Computed values

When CuAg8 [C2/m] is calculated with r2SCAN meta-GGA, the Cu 3d contribution to N(EF) in states per eV per Cu atom is 0.084 and the Ag 4d contribution to N(EF) in states per eV per Ag atom is 0.039.
When a P dopant on an O site (site 3 of 3) in Hf₃VO₈ [C2/m] (1-in-32 replacement) is calculated with r2SCAN meta-GGA, the a-axis lattice constant is 9.481 Å, the lattice parameter b is 6.361 Å, the unit-cell edge length c is 4.807 Å, the average nearest-neighbor distance at the 3-coordinate dopant site is 2.449 Å and the volume change per atom is 1.842 %.
When rocksaline MgMoN₂ is calculated with r²SCAN, without spin-orbit coupling, over all directions, the effective mass of electrons is 0.64 m0.
When KBeAcF6 [P21/m] is calculated with r2SCAN meta-GGA, the cell volume per atom is 15 Å3/atom.
When SrLaLiSTe₂ [Cmcm] is calculated with r2SCAN meta-GGA, the cell volume per atom is 30 Å3/atom.
We ran r2SCAN meta-GGA on a neutral vacant O site (next to 1 Co and 2 Mn) in a sheet of Mn₂CoO₆ (cell size N_atoms = 27) (remark: not the ground state) and found that its total spin moment per cell is 21 Bohr magnetons and its highest spin moment of any atom is 2.690 Bohr magnetons.
When Mg on Dy's site in Dy3AgGeS7 [P63] (in the growth that favours it most) is calculated with r²SCAN with HSE06 band edges (remark: further charges may be stable), the formation energy (EF = Eg/2) is 0.72 eV.
When Ni₂Mn₃O₈ [C2/m] (calculated at 600 K) is calculated with r²SCAN+U, the κL is 12 W/mK, the lattice contribution to thermal conductivity in the isotopically pure limit is 12 W/mK, the κ_lat (grain size 100 nm) is 7.7 W/mK, the lattice thermal diffusivity αL is 3.2 mm²/s, the volumetric specific heat at constant volume is 3.78 MJ/(m³ K) and the mode-heat-capacity-weighted average anharmonic linewidth as a percentage of frequency is 1.8.